Simulation summary

formula	symmetry	case	method	frequency below which heat is carried (50%) [cm-1]	frequency below which heat is carried (90%) [cm-1]
IrAsTe	P213	at 600 K	r2SCAN	67	122